Calculated properties

crystal  space group  system  functional  remark  result  experiment
Cr2FePd8  No. 12  -  r²SCAN  -  states at the Fermi level 0.79 per eV per atom  -
Sr2Au3In6  No. 189  -  r²SCAN  -  shear modulus 22.2 GPa; Young's modulus 59.2 GPa; Poisson ratio 0.33; density 8.46 g/cm³; hydrostatic bulk modulus 58.5 GPa; universal anisotropy index 0.05  -
BaAgP  P63/mmc  -  r2SCAN+SOC  The undoped crystal's own electrons and holes change the coefficient by 10 μV/K or more up to 10¹⁸ per cm³ at 600 K and up to 10¹⁹ at 900 K, and the second set's often at heavier doping and lower temperature too. Those values hang on the gap, and on giving electrons and holes the same relaxation time. r2SCAN usually makes a gap too narrow. HSE06 gives these bands a gap of 0.74 eV  undoped conductivity over relaxation time (a, 300 K) 0.0013 ×10¹⁸ per Ω m s; undoped conductivity over relaxation time (a, 600 K) 0.20 ×10¹⁸ per Ω m s; undoped conductivity over relaxation time (a, 900 K) 1.4 ×10¹⁸ per Ω m s; undoped conductivity over relaxation time (c, 300 K) 0.00035 ×10¹⁸ per Ω m s; undoped conductivity over relaxation time (c, 600 K) 0.045 ×10¹⁸ per Ω m s; undoped conductivity over relaxation time (c, 900 K) 0.28 ×10¹⁸ per Ω m s  -
CdCl2-type manganese(II) chloride  -  -  r2SCAN+U+rVV10  -  energy above hull 0.0 meV/atom; density 3.05 g/cm³  density 2.988 g/cm³ (scacchite, 298 K, X-ray diffraction)
glassy Zr61Si39  -  -  r²SCAN  a learned potential made the glass  density 5.673 g/cm³; mean coordination 11.723; mean bond length 3.022 Å; formation energy -0.615 eV/atom  -
Ca5Au2Bi  No. 140  -  r²SCAN  -  states at the Fermi level 0.50 per eV per atom  -
BiCu2AlSe4  No. 121  -  r2SCAN+rVV10  -  volume 24.1 Å³ per atom  -
Sn(PF6)F  No. 1  -  r2SCAN+rVV10 and r2SCAN  signs depend on the cell's orientation  piezoelectric stress coefficient (e31) 0.12 C/m²; piezoelectric stress coefficient (e32) 0.08 C/m²; piezoelectric stress coefficient (e33) 0.03 C/m²; piezoelectric stress coefficient (e34) -0.03 C/m²; piezoelectric stress coefficient (e35) 0.21 C/m²; piezoelectric stress coefficient (e36) -0.01 C/m²  -
Pd3SbO8  R-3m  -  HSE  -  theoretical gap of one spin 2.94 eV  -
cesium lanthanum double tungstate (CsLaW2O8)  No. 15  -  r²SCAN  -  energy above hull 0.0 meV/atom; cohesive energy 6.37 eV/atom; density 7.18 g/cm³; formation energy with spin-orbit coupling -2.753 eV/atom  -
InGa6As6Sb  No. 160  6 GPa  GFN1-xTB (tight binding)  -  volume 22.9 Å³ per atom  -
BaLaF5  No. 15  -  r²SCAN  -  field gradient Vzz (Ba) 5.81 ×10²¹ V/m²; field gradient's asymmetry (Ba) 0.73; quadrupole coupling size (Ba) 33.2 MHz; highest NQR line (Ba) 18.0 MHz; field gradient Vzz (La) 11.0 ×10²¹ V/m²; field gradient's asymmetry (La) 0.18  -